* calcium silver tantalum oxide Ca2AgTaO6 in P2_1/m, no. 11: first-order quasi-harmonic phonons in HSE06 (with r2SCAN's k-mesh correction) Reuss bulk modulus at 300 K by HSE06 98.9 GPa, mean linear thermal expansion from 300 to 1000 K by HSE06 9.0 10⁻⁶/K, mean linear thermal expansion at 300 K by HSE06 7.7 10⁻⁶/K, mean Grüneisen parameter at 300 K by HSE06 0.92, heat capacity at constant pressure at 300 K by HSE06 198 J/(mol K), thermal pressure coefficient at 300 K by HSE06 2.32 MPa/K